intermetallic ScMn<sub>4</sub>Al<sub>8</sub> [I4/mmm]; DFT-r2SCAN; magnetic moment per formula unit 0.00 μB
Sn5S2I6 [C2/m]; HSEsol; net magnetic moment 0.00 μB/formula unit
In4C [P21/m]; DFT-r2SCAN; net moment 0.00 μB per formula unit
MnPtSeS3 [Cm]; DFT (LDA) (remark: another spin order may be lower); net moment per formula unit 2.71 μB
CuPt-ordered InGaP<sub>2</sub> [R3m]; r2SCANh; total magnetic moment per formula unit 0.00 μB
ScTiTaO<sub>6</sub> (scandium titanium tantalum oxide) [Pc]; DFT-r2SCAN; magnetic moment 0.00 μB/formula unit
Sr2Pb2GdCu3O8 [P4/mmm]; r2SCAN+U; net magnetic moment per formula unit 0.00 μB
intermetallic CuCo<sub>3</sub>Ni<sub>2</sub> [Amm2]; DFT-HSE06 (remark: another spin order may be lower); total spin moment 7.43 μB/formula unit
Sr<sub>2</sub>La<sub>2</sub>CoW<sub>2</sub>O<sub>12</sub> [R-3m]; DFT-r2SCAN; magnetic moment per formula unit 3.00 μB
RbNa<sub>7</sub>Ni<sub>2</sub>O<sub>6</sub> (rubidium sodium nickel oxide) [C2/m]; DFT-r2SCAN; total spin moment 0.00 μB per formula unit
Rb<sub>3</sub>BAs<sub>2</sub> [Immm]; r2SCAN+rVV10; magnetic moment per formula unit 0.00 μB
Li<sub>2</sub>NiN (lithium nickel nitride) [Cmcm]; DFT-PBEsol; total magnetic moment per formula unit 0.00 μB
Hf<sub>5</sub>Rh<sub>2</sub>B<sub>12</sub> (hafnium rhodium boride) [R-3m]; DFT-r2SCAN; total magnetic moment per formula unit 0.00 μB
intermetallic RuCoPtCu [P4mm]; WC (remark: doubtful; another spin order may be lower); magnetic moment 0.57 μB/formula unit
KNaBaCu<sub>4</sub>O<sub>8</sub> [Pmmn]; DFT-r2SCAN; total spin moment 0.00 μB per formula unit
YIrSi [P4/nmm]; DFT-r2SCAN; net magnetic moment 0.22 μB per formula unit